Computed values

In experiments on Ga1 P1 (F-43m), the electron mass is 0.25 m_e (n-type, cyclotron mass, B along [100], pulsed-field cyclotron resonance).
Task: estimate the r2SCAN+D3(BJ) result for Ga1 P1.
Answer: CBM effective mass 0.30 m_e